Computed values

Formula, Space group, Theory, Electron effective mass [electron masses]
CsBi₂F₇, Cmmm, DFT (PBEsol), 0.58
RbAgGaF₅, Pmmm, DFT (PBEsol), 0.59
AgZn3InS5, P1, r2SCAN meta-GGA, 0.20
Hg2CrAl3O8, R-3m, DFT (PBEsol), 0.23